Computed values

- TlLaO3 (space group P21/m): HSE06 volume of the conventional unit cell (Z = 2) 157.0 Å³
- LuGaAl2S6 (space group R3): PBE cell volume V (hexagonal axes, 30 atoms) 586.1 Å³
- HfSnSe4 (space group Cmmm): MACE-MPA-0 (machine-learned potential) cell volume (Z = 2) 325.0 Å³
- Cs3Au3Sb2 (space group R-3m): r2SCAN+rVV10 cell volume (hexagonal axes, 24 atoms) 861.1 Å³, volume per atom 35.88 Å³